DFT results

NiTeO4 (P21/c); r²SCAN+U; root mean square displacement (RMSD) of Ni along the crystallographic a axis at 298 K: 0.065 Å; rms vibrational amplitude of Ni in the b direction at 298 K: 0.070 Å; r.m.s. amplitude of thermal vibration of Ni along the c-axis at T = 298 K: 0.065 Å; root mean square displacement (RMSD) of Te along the crystallographic a axis at 298 K: 0.051 Å; rms vibrational amplitude of Te in the b direction at 298 K: 0.051 Å; r.m.s. amplitude of thermal vibration of Te along the c-axis at T = 298 K: 0.049 Å
TaNiB2 (Pnma); DFT (r2SCAN); root mean square displacement (RMSD) of B along the crystallographic a axis at 298 K: 0.062 Å; rms vibrational amplitude of B in the b direction at 298 K: 0.059 Å; r.m.s. amplitude of thermal vibration of B along the c-axis at T = 298 K: 0.062 Å
Mg2GeSe4 (Pnma); DFT (r2SCAN); root mean square displacement (RMSD) of Se along the crystallographic a axis at 298 K: 0.103 Å; rms vibrational amplitude of Se in the b direction at 298 K: 0.105 Å; r.m.s. amplitude of thermal vibration of Se along the c-axis at T = 298 K: 0.095 Å
NiRuF6 (R-3); r²SCAN+U; r.m.s. amplitude of thermal vibration of Ni along the c-axis at T = 298 K: 0.082 Å; rms vibrational amplitude of nickel in a direction perpendicular to c at 298 K: 0.087 Å; r.m.s. amplitude of thermal vibration of Ru along the c-axis at T = 298 K: 0.074 Å; rms vibrational amplitude of ruthenium in a direction perpendicular to c at 298 K: 0.079 Å; r.m.s. amplitude of thermal vibration of F along the c-axis at T = 298 K: 0.112 Å; rms vibrational amplitude of fluorine in a direction perpendicular to c at 298 K: 0.108 Å
Ca2Sn (Pnma); DFT (r2SCAN); root mean square displacement (RMSD) of Ca along the crystallographic a axis at 298 K: 0.134 Å; rms vibrational amplitude of Ca in the b direction at 298 K: 0.125 Å; r.m.s. amplitude of thermal vibration of Ca along the c-axis at T = 298 K: 0.119 Å; root mean square displacement (RMSD) of Sn along the crystallographic a axis at 298 K: 0.128 Å; rms vibrational amplitude of Sn in the b direction at 298 K: 0.106 Å; r.m.s. amplitude of thermal vibration of Sn along the c-axis at T = 298 K: 0.107 Å
Bi8Se9 (R-3m); r²SCAN+rVV10; r.m.s. amplitude of thermal vibration of Bi along the c-axis at T = 298 K: 0.142 Å; rms vibrational amplitude of bismuth in a direction perpendicular to c at 298 K: 0.112 Å; r.m.s. amplitude of thermal vibration of Se along the c-axis at T = 298 K: 0.118 Å; rms vibrational amplitude of selenium in a direction perpendicular to c at 298 K: 0.101 Å
Li2MgGeO4 (Pmn21); DFT (r2SCAN); root mean square displacement (RMSD) of Ge along the crystallographic a axis at 298 K: 0.065 Å; rms vibrational amplitude of Ge in the b direction at 298 K: 0.070 Å; r.m.s. amplitude of thermal vibration of Ge along the c-axis at T = 298 K: 0.071 Å; root mean square displacement (RMSD) of O along the crystallographic a axis at 298 K: 0.080 Å; rms vibrational amplitude of O in the b direction at 298 K: 0.082 Å; r.m.s. amplitude of thermal vibration of O along the c-axis at T = 298 K: 0.085 Å
Gd6WO12 (R-3); DFT (r2SCAN); r.m.s. amplitude of thermal vibration of Gd along the c-axis at T = 298 K: 0.066 Å; rms vibrational amplitude of gadolinium in a direction perpendicular to c at 298 K: 0.069 Å; r.m.s. amplitude of thermal vibration of W along the c-axis at T = 298 K: 0.057 Å; rms vibrational amplitude of tungsten in a direction perpendicular to c at 298 K: 0.057 Å; r.m.s. amplitude of thermal vibration of O along the c-axis at T = 298 K: 0.079 Å; rms vibrational amplitude of oxygen in a direction perpendicular to c at 298 K: 0.082 Å
wolframite-type GaTaO4; DFT (r2SCAN); root mean square displacement (RMSD) of Ga along the crystallographic a axis at 298 K: 0.062 Å; rms vibrational amplitude of Ga in the b direction at 298 K: 0.065 Å; r.m.s. amplitude of thermal vibration of Ga along the c-axis at T = 298 K: 0.059 Å; root mean square displacement (RMSD) of Ta along the crystallographic a axis at 298 K: 0.056 Å; rms vibrational amplitude of Ta in the b direction at 298 K: 0.055 Å; r.m.s. amplitude of thermal vibration of Ta along the c-axis at T = 298 K: 0.052 Å
orthorhombic KCdF3; DFT (r2SCAN); root mean square displacement (RMSD) of K along the crystallographic a axis at 298 K: 0.147 Å; rms vibrational amplitude of K in the b direction at 298 K: 0.151 Å; r.m.s. amplitude of thermal vibration of K along the c-axis at T = 298 K: 0.151 Å; root mean square displacement (RMSD) of Cd along the crystallographic a axis at 298 K: 0.095 Å; rms vibrational amplitude of Cd in the b direction at 298 K: 0.098 Å; r.m.s. amplitude of thermal vibration of Cd along the c-axis at T = 298 K: 0.099 Å
YGaTeO6 (P-31c); DFT (r2SCAN); r.m.s. amplitude of thermal vibration of O along the c-axis at T = 298 K: 0.079 Å; rms vibrational amplitude of oxygen in a direction perpendicular to c at 298 K: 0.075 Å
Nb7B4C4 (Immm); DFT (r2SCAN); root mean square displacement (RMSD) of C along the crystallographic a axis at 298 K: 0.058 Å; rms vibrational amplitude of C in the b direction at 298 K: 0.058 Å; r.m.s. amplitude of thermal vibration of C along the c-axis at T = 298 K: 0.057 Å
Cs2H6TeO6Cl2 (P21/c); DFT (r2SCAN); root mean square displacement (RMSD) of O along the crystallographic a axis at 298 K: 0.170 Å; rms vibrational amplitude of O in the b direction at 298 K: 0.164 Å; r.m.s. amplitude of thermal vibration of O along the c-axis at T = 298 K: 0.158 Å
La2SiO4(CN2) (P21/c); DFT (r2SCAN); root mean square displacement (RMSD) of La along the crystallographic a axis at 298 K: 0.076 Å; rms vibrational amplitude of La in the b direction at 298 K: 0.078 Å; r.m.s. amplitude of thermal vibration of La along the c-axis at T = 298 K: 0.078 Å; root mean square displacement (RMSD) of Si along the crystallographic a axis at 298 K: 0.070 Å; rms vibrational amplitude of Si in the b direction at 298 K: 0.069 Å; r.m.s. amplitude of thermal vibration of Si along the c-axis at T = 298 K: 0.073 Å
Ti2O(PO4)2 (C2/m); DFT (r2SCAN); root mean square displacement (RMSD) of O along the crystallographic a axis at 298 K: 0.086 Å; rms vibrational amplitude of O in the b direction at 298 K: 0.090 Å; r.m.s. amplitude of thermal vibration of O along the c-axis at T = 298 K: 0.084 Å
Ca3PN (Pnma); DFT (r2SCAN); root mean square displacement (RMSD) of Ca along the crystallographic a axis at 298 K: 0.102 Å; rms vibrational amplitude of Ca in the b direction at 298 K: 0.100 Å; r.m.s. amplitude of thermal vibration of Ca along the c-axis at T = 298 K: 0.101 Å; root mean square displacement (RMSD) of P along the crystallographic a axis at 298 K: 0.106 Å; rms vibrational amplitude of P in the b direction at 298 K: 0.100 Å; r.m.s. amplitude of thermal vibration of P along the c-axis at T = 298 K: 0.105 Å